Calculations on monoclinic TiWS<sub>4</sub> (space group Cm) with r2SCAN+rVV10 (remark: the magnetic order is undecided) yield a magnetic moment of 0.13 μB per formula unit.
Calculations on monoclinic CsLiCd<sub>3</sub>O<sub>4</sub> (space group Cm) with DFT (r2SCAN) yield a magnetic moment of 0.00 μB per formula unit.
With DFT (r2SCAN), we obtain for Ba2LaTaO6 (space group P21/c) a magnetic moment of 0.00 μB per formula unit.
With r2SCAN+rVV10, we obtain for triclinic PtV<sub>5</sub>F<sub>24</sub> (space group P-1) (remark: the magnetic order is undecided) a magnetic moment of 1.00 μB per formula unit.
With DFT (r2SCAN), we obtain for orthorhombic CdAlAsS (space group Pmn2<sub>1</sub>) a magnetic moment of 0.00 μB per formula unit.
Calculations on rhombohedral RbNbF<sub>6</sub> (space group R-3m) with DFT-PBE yield a magnetic moment of 0.00 μB per formula unit.
With DFT (r2SCAN), we obtain for monoclinic WO<sub>2</sub> (space group P2<sub>1</sub>/c) a magnetic moment of 0.00 μB per formula unit.
With DFT (r2SCAN), we obtain for orthorhombic BaBi<sub>2</sub>O<sub>5</sub> (space group Cmcm) a magnetic moment of 0.00 μB per formula unit.
With DFT (r2SCAN), we obtain for TaFeRuPt (space group Pmmm) a magnetic moment of 2.70 μB per formula unit.
Calculations on Mn2Co4GaSi (space group R-3m) with DFT (LDA) yield a magnetic moment of 9.03 μB per formula unit.
With DFT (r2SCAN), we obtain for monoclinic Ag<sub>2</sub>Ir<sub>3</sub>O<sub>8</sub> (space group C2/m) a magnetic moment of 0.00 μB per formula unit.
With DFT (r2SCAN), we obtain for monoclinic Ta<sub>2</sub>BeSi (space group P2<sub>1</sub>/m) a magnetic moment of 0.00 μB per formula unit.
Calculations on rhombohedral Sb<sub>3</sub>Te<sub>2</sub> (space group R-3m) with DFT (r2SCAN) yield a magnetic moment of 0.00 μB per formula unit.
Calculations on C40 TiSi2 (space group P6222) with DFT (r2SCAN) yield a magnetic moment of 0.00 μB per formula unit.
Calculations on trigonal KNaMnCl<sub>6</sub> (space group P312) with r2SCAN+rVV10 (remark: another spin order may be lower) yield a magnetic moment of 3.00 μB per formula unit.
With r2SCAN+rVV10, we obtain for orthorhombic RbKAg<sub>2</sub> (space group Cmcm) a magnetic moment of 0.00 μB per formula unit.
Calculations on BaSmRu (space group Pbcm) with DFT-PBEsol (remark: 4f moments left out) yield a magnetic moment of 0.00 μB per formula unit.
With DFT (r2SCAN), we obtain for AgSb2S3Cl (space group P21/m) a magnetic moment of 0.00 μB per formula unit.
With DFT (r2SCAN), we obtain for La4CoZn (space group F-43m) a magnetic moment of 0.00 μB per formula unit.
Calculations on monoclinic Na<sub>3</sub>Mn<sub>2</sub>Sn<sub>2</sub>S<sub>8</sub> (space group P2) with DFT-PBE yield a magnetic moment of 0.00 μB per formula unit.
Calculations on hexagonal Na<sub>3</sub>Cr<sub>5</sub>O<sub>8</sub> (space group P6<sub>3</sub>/mmc) with r2SCAN+U (remark: the magnetic order is undecided) yield a magnetic moment of 0.00 μB per formula unit.
With r2SCANh, we obtain for triclinic Ga<sub>24</sub>Al<sub>7</sub>BN<sub>32</sub> (space group P1) a magnetic moment of 0.00 μB per formula unit.
Calculations on monoclinic KMnF<sub>4</sub> (space group P2<sub>1</sub>/c) with DFT-PBEsol yield a magnetic moment of 4.00 μB per formula unit.
Calculations on orthorhombic Cr<sub>2</sub>W<sub>2</sub>O<sub>9</sub> (space group Fddd) with DFT (r2SCAN) yield a magnetic moment of 0.00 μB per formula unit.
Calculations on trigonal Co<sub>2</sub>AgAl (space group P3m1) with AM05 (remark: another spin order may be lower) yield a magnetic moment of 3.20 μB per formula unit.
With DFT (LDA), we obtain for trigonal MnRuCo<sub>2</sub>Sn<sub>2</sub> (space group P-3m1) (remark: another spin order may be lower) a magnetic moment of 5.18 μB per formula unit.
Calculations on monoclinic SrO<sub>2</sub> (space group C2/c) with r2SCAN0 yield a magnetic moment of 0.00 μB per formula unit.
Calculations on orthorhombic SrNiSi (space group Pnma) with DFT (r2SCAN) yield a magnetic moment of 0.00 μB per formula unit.
With DFT-PBEsol, we obtain for CoNiIr4 (space group P4/mmm) (remark: another spin order may be lower) a magnetic moment of 1.19 μB per formula unit.
With DFT (r2SCAN), we obtain for monoclinic Li<sub>3</sub>MnScO<sub>5</sub> (space group C2/m) a magnetic moment of 0.00 μB per formula unit.
Calculations on MnFe2Ni3 (space group Pmmm) with DFT (r2SCAN) (remark: doubtful: it relaxed to a cell whose proportions differ from the given one's by over 8%; another spin order may be lower) yield a magnetic moment of 11.72 μB per formula unit.
With r2SCAN+rVV10, we obtain for CuPt-ordered InGaAs2 (space group R3m) a magnetic moment of 0.00 μB per formula unit.